DFT results

monoclinic BaW₂O₆ (space group C2/m)
functional: HSE06
total magnetic moment per formula unit: 0.00 Bohr magnetons

triclinic CuSb₃₁O₄₈ (space group P1)
functional: r2SCANh
total magnetic moment per formula unit: 0.00 Bohr magnetons

BaTiO (space group Cmcm)
functional: r2SCAN
remark: the magnetic order is undecided
total magnetic moment per formula unit: 0.0 Bohr magnetons

monoclinic Cs₄HgCdSn₂ (space group C2/m)
functional: r2SCAN+rVV10
total magnetic moment per formula unit: 0.00 Bohr magnetons

Rh2MnAl (space group Fm-3m)
functional: r2SCAN+rVV10
total magnetic moment per formula unit: 0.00 Bohr magnetons

CuGaGeS4 (space group I-4)
functional: HSE06
total magnetic moment per formula unit: 0.00 Bohr magnetons

DyCuOSe (space group P4/nmm)
functional: r2SCAN
remark: not the ground state
total magnetic moment per formula unit: 4.98 Bohr magnetons

rhombohedral TlRhSe₂ (space group R3̄m)
functional: r2SCAN+rVV10
total magnetic moment per formula unit: 0.00 Bohr magnetons